Simulation summary

Bi2Cu2ZrO4S2 (space group I4/mmm) was studied in HSE06, where its calculated E_g^dir equals 1.66 eV, its calculated band gap including spin-orbit coupling equals 0.97 eV and its calculated minimum vertical band gap in the presence of SOC equals 1.28 eV.
C8H12ClNO6 (space group P-1) was studied in r²SCAN+rVV10, where its electron DOS mass m_de equals 17 m₀, its effective density of states in the conduction band at 300 K equals 1.8e+21 cm⁻³, its gap to the next-higher conduction band equals 0.00 eV, its hole effective mass equals 12 m₀, its m_h* (DOS) equals 9.8 m₀ and its effective valence band density of states (300 K) equals 7.7e+20 cm⁻³.
Within r2SCAN, CaAg2TiS4 (calcium silver titanium sulfide) (space group I-42m) is found to have an avg. Bader vol. (Ag) of 22.6 Å³, an avg. Bader vol. (Ca) of 15.6 Å³, an avg. Bader vol. (Ti) of 10.4 Å³ and an avg. Bader vol. (S) of 30.7 Å³.
Sr4MnTiO8 (space group Cmmm) was studied in r²SCAN+U, where its stiffness coefficient c44 equals 72.8 GPa, its stiffness coefficient c55 equals 97.0 GPa and its stiffness coefficient c66 equals 72.7 GPa.
Li2AgPuCl8 (space group P-1) was studied in r²SCAN+U, where its magnitude of the spin contribution to the silver magnetic moment in the presence of SOC equals 0.33 Bohr magnetons and its magnitude of the spin contribution to the plutonium magnetic moment in the presence of SOC equals 3.68 Bohr magnetons.
Within r²SCAN+rVV10, C14H11ClF3N (space group P-1) is found to have a ΔH_f of -0.30 eV/atom.
the Ni-Rh-Pt compound Ni6RhPt (space group P4/mmm) was studied in r2SCAN, where its avg. Bader vol. (Ni) equals 10.4 Å³, its avg. Bader vol. (Rh) equals 14.5 Å³ and its avg. Bader vol. (Pt) equals 16.6 Å³.
the Fe-Ni-Ga compound Fe4NiGa2 (space group R-3m) (-1.5% equibiaxial strain in (0001)) was studied in r2SCAN, where its density of states N(E) averaged over approximately E_F ± 0.2 eV equals 0.464 states/eV per atom, its spin polarization ratio near the Fermi energy equals -19.38 %, its largest local spin magnetic moment μ_spin equals 2.587 Bohr magnetons, its strain energy equals 6.686 meV atom⁻¹ and its mean in-plane stress σ_∥ (positive = tensile) equals -5.754 GPa.